| formula | space group | case | method | remark | result |
|---|---|---|---|---|---|
| Cu1 La3 S7 Si1 | P63 | (11-20) facet, La termination above LaS, from the bulk band edges | r²SCAN | - | surface electron affinity 2.1 eV |
| monoclinic ZrO2 | P21/c | C on O's site next to La on Zr's site | HSE | the host may rearrange around C_O–La_Zr(+5); C_O–La_Zr(+5) may not be converged | net spin moment (charge +5) 0 μB |
| N4 Si2 Ti1 | P-3m1 | - | PET-MAD, harmonic, on a structure that the potential relaxed and DFT didn't | - | lowest optical phonon at Γ (negative if imaginary) by a learned potential 148 cm⁻¹; highest phonon at Γ without the LO shift by a learned potential 982 cm⁻¹; lowest phonon among the waves that double the cell (negative if imaginary) by a learned potential 44 cm⁻¹; most imaginary phonon (negative, or 0 if there is none) by a learned potential 0 cm⁻¹; top of the phonon spectrum by a learned potential 982 cm⁻¹; mean phonon frequency by a learned potential 545 cm⁻¹ |
| Al1 Sn1 V6 | Pm-3 | - | r²SCAN | - | permittivity at 633 nm (ε1) 7.2; permittivity at 633 nm (ε2) 27 |
| Ti2Ge | I4/mcm | - | r²SCAN | - | mean Bader charge (Ti) 0.80 e; mean Bader charge (Ge) -1.60 e |
| Ca1 Ga1 N3 Sr2 | P4/mmm | - | DFT-LDA | without LO-TO splitting | top optical phonon 823 cm-1 |
| NbIr3(110) [Pm-3m]/lanthanum aluminate (10-14) [R-3c] | - | - | r²SCAN+rVV10 | - | shortest distance across 1.95 Å; interface dipole 0.05 eV |
| ordered Sr1.5Ca0.5MnO4 | P4mm | - | HSE | - | sizes of the largest moments within atomic spheres (Mn) 2.57 μB |
| non-crystalline Si0.69Al0.2Zr0.11O1.135N0.51 | - | - | r²SCAN+rVV10 | a learned potential made the glass | harmonic heat capacity (100 K) 0.210 J/(g K); harmonic heat capacity (150 K) 0.352 J/(g K); harmonic heat capacity (200 K) 0.475 J/(g K); harmonic heat capacity (250 K) 0.579 J/(g K); harmonic heat capacity (300 K) 0.665 J/(g K); harmonic heat capacity (400 K) 0.792 J/(g K) |
| Na1 P1 Sn1 | P63mc | - | r²SCAN + SOC | The undoped crystal's own electrons and holes change the coefficient by 10 μV/K or more up to 10¹⁹ per cm³ at 900 K, and the second set's often at heavier doping and lower temperature too. Those values hang on the gap, and on giving electrons and holes the same relaxation time. r2SCAN usually makes a gap too narrow. HSE06 gives these bands a gap of 1.04 eV | undoped Seebeck coefficient with scattering by density of states (600 K) -403 μV/K; undoped Seebeck coefficient with scattering by density of states (900 K) -215 μV/K |
| B3 In1 N1 P3 | Pm | P = 9 GPa | HSE | - | density of states within about 0.2 eV of the Fermi level 0.127 states/eV per atom |
| AgCd2InSe4 | I-42m | (001) surface, ending in half a plane of Cd over 2 Se, from the bulk band edges | HSE | - | surface electron affinity 4.6 eV |